Computed values

Q: What does r2SCAN give for LaSeS (space group P21/c)?
A: The formation energy per atom is -2.10 eV per atom.